* Cs$_{2}$NaCuCl$_{6}$ [Fm$\bar{3}$m]: r²SCAN+rVV10 magnetization 0.00 T
* HfSTe, sheet, two layers, turned 180°, S over S: optB86b-vdW electronic DOS in a window of about ±0.2 eV centered on the Fermi energy 0.220 states/eV per atom
* B2 CoAl [Pm$\bar{3}$m], at 9 GPa: LDA theoretical band gap E$_{g}$ 0.00 eV [measured: CoAl (Pm-3m) at ambient pressure: band gap 0 eV (metallic, no gap)]
* ordered W$_{0.5}$Mo$_{0.5}$Se$_{1.5}$Te$_{0.5}$ [P3m1], -2.4% uniaxial strain along [0001], other dimensions held: HSE06 theoretical E$_{g}$^dir 1.841 eV